Computed values

Calculations on Pt2TiO6 (Pnn2) with r2SCAN meta-GGA yield a phononic thermal conductivity κph parallel to the crystallographic a axis at 300 K from the BTE at the r2SCAN level of 8.61 W/mK, a κL along b at 300 K (r2SCAN, phonon BTE) of 11.24 W/mK, a r2SCAN BTE lattice thermal conductivity along c at 300 K of 32.70 W/mK, a κ-weighted median phonon MFP (r2SCAN, BTE, 300 K) of 56.7 nm, an average lattice thermal conductivity κL at 300 K without isotope scattering (Boltzmann transport equation, r2SCAN) of 17.61 W/mK and a Γ_4ph/Γ_total of heat-carrying phonons at 300 K (r2SCAN, BTE) of 7.8 %.
With r²SCAN+rVV10, we obtain for LaSb(100) on a ZrN(100) substrate an ideal work of separation (W_sep) of 1.37 J/m2, a smallest cross-interface atomic separation of 2.84 Å and an interfacial contact potential of 1.69 eV.